{"formula": "Si3GeO8", "sg": "Immm, No. 71", "xc": "DFT-PBEsol", "average bond length from Si to its 6 closest atoms [Å]": 1.794}